Simulation summary

Calculations on K3CeNp2Se6 (space group C2/m, no. 12) with r2SCAN+rVV10 yield a convex hull distance ΔE_hull of 0.0 meV/atom, a cohesive energy of 4.65 eV atom⁻¹ and a D_calc of 5.45 g cm⁻³.
With r2SCAN+rVV10, we obtain for a Fm-3m Co2FeAl (110)/Pm-3m ScPt (110) junction an interface separation energy of 3.36 J/m^2, a shortest distance across the interface of 2.59 Å and a contact potential of 1.14 eV.
Calculations on C on O's site in amorphous ZrSiO4 with HSE06 hybrid DFT (remark: this method missed its lab check; a learned potential made the glass) yield a standard deviation over sites of the vertical charge transition level above the VBM, charge -2 to -1 of 0.75 eV.
Calculations on C24H16N2 (space group P-1, no. 2) with r2SCAN+rVV10 yield an electron effective mass m_n* (density of states) of 3.2 m₀, a N_c at 300 K of 1.4e+20 per cm³, a ΔE to next CB of 1.16 eV, an effective mass (holes) of 2.2 m₀, a hole DOS mass m_dh of 3.9 m₀ and a N_V (300 K) of 1.9e+20 per cm³.
Calculations on Ca2AuO2Br (space group R-3m, no. 166) (-4.5% biaxial strain in the (0001) plane, other dimensions held) with HSE06 hybrid DFT yield a computed band-gap energy of 3.86 eV.
With PBEsol+DMFT, we obtain for Nb2MnPd9 (space group P4/mmm) a largest screened d-shell local moment in the paramagnetic phase of 4.225 μB and a largest instantaneous d-shell moment m_inst of 4.286 μB.
Calculations on FrK2Ag3As2 (space group R-3m) with r2SCAN+rVV10 yield a heat of formation of -0.43 eV atom⁻¹.
Calculations on Sc2TiO5 (space group Cmc21, no. 36) (element: O, u: Ti 3) with r2SCAN+U with 3 eV on Ti yield a formation energy of a surface O vacancy of 5.12 eV.
With HSE06 hybrid DFT, we obtain for Cs2PtCl4 (space group P4/mmm, no. 123) a computed minimum direct energy gap of 3.61 eV, a computed band gap in the presence of spin-orbit coupling of 3.32 eV and a computed E_g^dir (with SOC) of 3.32 eV.
Calculations on LuNbO4 (space group P2/c, no. 13) with r2SCAN meta-GGA yield a volume per atom of 11.8 A^3/atom.
Calculations on I4/mmm WSi2(001) on Cmce P(010) with r2SCAN+rVV10 with HSE06 band edges (remark: this method failed a lab check: a barrier's change between two metals on one substrate) yield a Schottky barrier height for electrons of 0.52 eV and a Schottky barrier height for holes of -0.13 eV.
With r2SCAN meta-GGA, we obtain for Mg2NiAuN (space group P4/mmm) an electronic density of states at the Fermi level N(E_F) of 0.17 per eV per atom.
Calculations on W on Y's site in amorphous Y2O3 (mean over sites) with HSE06 hybrid DFT (remark: this method missed its lab check; a learned potential made the glass) yield a vertical trap level above the valence band edge for q = +3 → +2 of 4.02 eV, a vertical transition level (+3 → +2), depth below the conduction band minimum of 1.14 eV, a vertical trap level above the valence band edge for q = +2 → +3 of 1.47 eV, a vertical transition level (+2 → +3), depth below the conduction band minimum of 3.68 eV, a vertical trap level above the valence band edge for q = +2 → +1 of 4.63 eV and a vertical transition level (+2 → +1), depth below the conduction band minimum of 0.53 eV.
Calculations on PbNb2O6 (space group P-31m) with G0W0 from r2SCAN yield a N_v*K* (holes, G_0W_0) of 1.0, a minimum directional hole effective mass (G₀W₀) of 0.56 m₀, a G₀W₀ quasiparticle hole mass in the direction of largest mass of 0.65 m₀, an assured p-type complexity factor calculated with G0W0 of 1.0 and an assured G0W0 hole DOS effective mass of 0.60 m₀.
Calculations on ZrTi6Sb6 (space group P6/mmm) with r2SCAN meta-GGA yield a CIELAB lightness L* of 76, a CIE a* of 0.00, a CIELAB yellow-blue coordinate b* of 2 and a C* of 2.
Calculations on Ca2W3O8 (space group Cm) with r2SCAN and r2SCAN+U (remark: signs depend on the cell's orientation) yield a linear electrooptic coefficient r53 (ionic term) of 1.00 pm/V, a linear electrooptic coefficient r31 (ionic term) of 1.35 pm/V, a linear electrooptic coefficient r33 (ionic term) of 2.32 pm/V, a linear electrooptic coefficient r51 (ionic term) of -1.01 pm/V, a linear electrooptic coefficient r42 (ionic term) of -0.14 pm/V and a linear electrooptic coefficient r11 (ionic term) of 1.17 pm/V.